Computed values

Within r²SCAN+U, Na2NiFeF7 (space group Imma) (remark: has imaginary modes) is found to have a minimum phonon frequency (negative if imaginary) of -57 1/cm, a phonon cut-off frequency ν_max of 615 1/cm and a highest LO phonon frequency at Γ of 604 1/cm.
Within r2SCAN, lacunar spinel Ta4GaSe8 (remark: has imaginary modes) is found to have a minimum phonon frequency (negative if imaginary) of -89 1/cm and a phonon cut-off frequency ν_max of 284 1/cm.